Calculated properties

Ta₂WB₂ in P4/mbm, No. 127, (100) face
functional: DFT-r2SCAN
surface energy: 3.93 J/m^2

HfZr₂N₃ in P3̄m1, No. 164
functional: DFT-r2SCAN
temperature coefficient of resistivity at room temperature: 0.42 % per K
ρ(77 K): 1.8 μΩ cm
300 K resistivity of a 8 nm line along the most conductive of the three axes: 25 μΩ cm
300 K current-weighted mean free path of conduction electrons: 4.6 nm
transport relaxation time τtr (Drude model, 300 K): 4.3 fs
Wiedemann–Franz estimate of κe at room temperature: 43 W/(m K)

CmBr4 in P-1
functional: r2SCAN+rVV10
Cm spin moment magnitude (with SOC): 6.57 μB

La₂PuO₆ in Immm, No. 71
functional: r2SCAN+U
energy above the hull (EAH): 75 meV atom⁻¹
ρ_calc: 8.04 g cm⁻³

LaScNi2Ge2 in P-3m1
functional: DFT-r2SCAN
enthalpy of formation: -0.84 eV per atom

CoTiNbO6 in P42nm
functional: r2SCAN+U
energy above the hull (EAH): 57 meV atom⁻¹
ρ_calc: 5.28 g cm⁻³

Al₈C₂S₅O₃ in P1, No. 1
functional: DFT-r2SCAN
computed VBM–CBM gap: 3.26 eV

Eu₂BiInO₇ in Imma, No. 74
functional: DFT-r2SCAN
magnitude of the Eu spin magnetic moment with spin-orbit coupling: 5.97 μB
net spin magnetic moment including spin–orbit interaction: 11.95 μB per formula unit

SrBe₂F₆ in C2/c, No. 15
functional: DFT-HSE06
computed VBM–CBM gap: 9.65 eV

PS₂ in C2, No. 5
functional: HSE06+D3(BJ)
remark: without LO-TO splitting
maximum zone-center phonon frequency (no LO-TO splitting): 524 1/cm

Cu2MgSiSe4 in Pmn21, Gd on Cu's site
functional: r2SCAN with HSE06 band edges
remark: 4f levels left out
transition level ε(0/2-) measured from the VBM: 1.89 eV
transition level ε(0/2-) measured down from the CBM: 0.21 eV

Li₃DySb₂ in P3̄m1, No. 164
functional: r2SCAN+SOC
remark: The undoped crystal's own electrons and holes change the coefficient by 10 μV/K or more up to 10¹⁹ per cm³ at 300 K, up to 10²⁰ at 600 K and up to 10²⁰ at 900 K, and the second set's often at heavier doping and lower temperature too. Those values, of which some even have their sign reversed, hang on the overlap, and on giving electrons and holes the same relaxation time. r2SCAN can close a real gap. In the DFT code and without spin-orbit coupling, HSE06 gives these bands a gap of 0.12 eV
intrinsic electrical conductivity divided by the relaxation time at room temperature: 4.6 ×10¹⁸ per Ω m s
intrinsic electrical conductivity divided by the relaxation time at 600 K: 7.5 ×10¹⁸ per Ω m s
intrinsic electrical conductivity divided by the relaxation time at 900 K: 11 ×10¹⁸ per Ω m s

Al₂Te₄Se in I4/m, No. 87
functional: DFT-PBEsol
speed of sound (shear waves, polycrystal): 1.965 km s⁻¹
θD^el: 209.4 K

BaV13O18 in P1
functional: r2SCAN+U
effective mass of electrons at an angle of 10° to the crystallographic b axis: 7.6 m_e

H3PSe4 in Cm
functional: rev-vdW-DF2
enthalpy of formation: 0.08 eV per atom

SrPb₂PuO₆ in C2/m, No. 12
functional: DFT-r2SCAN
effective mass of holes in the b direction: 2.1 m_e
m*h,a: 5.7 m_e

Ga2TeS2 in Cc, Mg on Ga's site, site 4a at 0.15 0.41 0.48, in the growth that favours it most
functional: r2SCAN+rVV10 with HSE06 band edges
remark: further charges may be stable
formation energy ΔEf with the Fermi level at the center of the bandgap: 0.75 eV

tin telluride (SnTe) in Pnma, No. 62
functional: r2SCAN+rVV10
tin electric field gradient (Vzz): -8.86 ×10²¹ V/m²
asymmetry parameter η of the Sn EFG tensor: 0.25
tellurium electric field gradient (Vzz): -9.43 ×10²¹ V/m²
asymmetry parameter η of the Te EFG tensor: 0.03

K2MnHf2Te6 in C2/m
functional: DFT-HSE06
computed lowest direct bandgap: 1.14 eV
computed Eg^SOC: 0.82 eV

Ca2Ir5B4 in Fmmm
functional: DFT-r2SCAN
Ir–B nearest-neighbor distance: 2.11 angstrom
Ca–B nearest-neighbor distance: 3.00 angstrom

SrAu₃Ga₃ in Pmmn, No. 59
functional: DFT-r2SCAN
ε′(633 nm): -12
absorptive part ε2 of the complex permittivity for 633 nm light: 15

F-43m BN(110) on Pbcn Rh2O3(001)
functional: r2SCAN+rVV10 with HSE06 band edges
Ev(BN) - Ev(Rh₂O₃): -0.569 eV
Ec(BN) - Ec(Rh₂O₃): 2.66 eV

YPdAsO in P4/nmm, No. 129
functional: DFT-r2SCAN
L*: 58
redness (a*): -11
yellowness (b*): -11
colour coordinate C* (CIELAB): 16

Sr2BiInO6 in P21/c
functional: DFT-r2SCAN
highest LO frequency of the IR-active modes: 638 1/cm